tetragonal FePd3Pt12 (space group No. 123) was studied in r2SCAN meta-GGA, where its distance to the convex hull equals 3 meV atom⁻¹, its energy of cohesion equals 5.43 eV atom⁻¹, its DOS at EF equals 1.23 per eV per atom, its bare electronic specific heat coefficient γ equals 46.2 mJ/(mol K²), its theoretical density equals 18.73 g/cm³ and its formation energy per atom including spin-orbit coupling equals -0.102 eV atom⁻¹.